Calculated properties

| compound | space group | functional | remark | result |
|---|---|---|---|---|
| Ba3Cu2Ge4 | C2/m | r²SCAN | - | unit-cell volume 478.1 Å³; number of atoms in the cell 18; volume per atom 26.56 Å³ |
| Hg3As4O8 | P21/c | r2SCAN+rVV10 | - | unit cell volume (Z = 2) 507.0 Å³ |
| Tl4CdHgSe4 | P2/m | LDA | - | unit cell volume 267.6 Å³; number of atoms in the cell 10 |
| Hg₃PbS₂Se₂ | Cmm2 | r²SCAN | - | volume of the conventional unit cell (Z = 2) 460.3 Å³ |
| tetragonal zircon bismuth vanadium tetraoxide | I4₁/amd | r²SCAN | - | conventional cell volume (Z = 4) 344.8 Å³ |
| YAcS2 | R-3m | r²SCAN | - | conventional cell volume (hexagonal axes, 12 atoms) 294.7 Å³ |
| V4CrOs | P3m1 | r²SCAN | - | cell volume (Z = 1) 77.58 Å³ |
| Heusler HfNi₂Al | - | PBEsol | - | unit cell volume 217.7 Å³; number of formula units Z 4 |
| TiVS4 | P2/m | vdW-DF-C09 | doubtful | unit-cell volume (6 atoms) 103.0 Å³ |
| EuPdGe₃ | I4mm | PBEsol | - | volume of the conventional unit cell 195.2 Å³; number of formula units Z 2 |
| Zr₄Mo₂CN | P-3m1 | PBE | - | unit cell volume (8 atoms) 129.9 Å³; volume per atom 16.23 Å³ |
| Ru₃Ni₂ | R-3m | MACE-MPA-0 (machine-learned potential) | - | unit cell volume (hexagonal axes) 194.4 Å³; number of formula units Z 3 |
| CaLaAgHgO₄ | P2/m | r²SCAN | - | unit cell volume (8 atoms) 146.6 Å³; volume per atom 18.32 Å³ |
| Sc₅AlN₆ | C2/m | PET-OMat-S (machine-learned potential) | - | unit-cell volume (Z = 2) 265.5 Å³ |
| Cu₂NCl | P4₂ | SevenNet-l3i5 (machine-learned potential) | - | unit-cell volume (Z = 4) 269.3 Å³ |
| ZrCoAs | F-43m | PBE | - | volume of the conventional unit cell 199.1 Å³; number of atoms in the cell 12 |
| CaCuPbO₄ | I4mm | PBEsol | - | volume of the conventional unit cell 168.8 Å³; number of atoms in the cell 14 |
| TiGe2O6 | P42/mnm | r2SCAN+U | - | conventional cell volume (18 atoms) 174.8 Å³; volume per atom 9.710 Å³ |
| Ta₅Pd₂ | I4/mmm | r²SCAN | - | unit cell volume 239.0 Å³; number of formula units Z 2 |
| Mg₂CoH₅ (dimagnesium cobalt pentahydride) | I4mm | r²SCAN | - | volume of the conventional unit cell 128.0 Å³; number of formula units Z 2; volume per atom 8.000 Å³ |
| AgZnAlSe₃ | Cc | HSE06 | - | unit-cell volume 583.2 Å³; number of formula units Z 4; volume per atom 24.30 Å³ |
| Sn₃Te₂I₂ | R-3m | r²SCAN | - | unit cell volume (hexagonal axes) 775.1 Å³; number of atoms in the cell 21 |
| MgGa2SnN4 | I-4 | r²SCAN | - | unit cell volume (Z = 2) 201.0 Å³ |
| La2PtCuN | P4/mmm | r²SCAN | - | unit cell volume 100.5 Å³; number of atoms in the cell 5 |